crystal & symmetry & theory & bulk modulus in the Reuss approximation at T = 300 K from the r2SCAN meta-GGA [GPa] \\
\hline
BCoNi & P4/mbm & r²SCAN, Reuss's bound at 300 K & 256.5 \\
WFe2 & P63/mmc & r²SCAN, Reuss's bound at 300 K & 218.1 \\
AsGeLiMgMn$_2$ & P4mm & r²SCAN, Reuss's bound at 300 K & 53.1 \\